First-principles data

crystal & space group & functional & result \\
\hline
NiO & P63/mmc & HSE06 & unit cell volume 36.72 Å³; number of formula units Z 2 \\
CoB & P63/mmc & r²SCAN & unit cell volume 32.05 Å³; number of atoms in the cell 4 \\
LaGeI & P-3m1 & rVV10 & cell volume V (6 atoms) 200.0 Å³ \\
wurtzite HgS & P63mc & r²SCAN & volume of the unit cell (Z = 2) 104.3 Å³ \\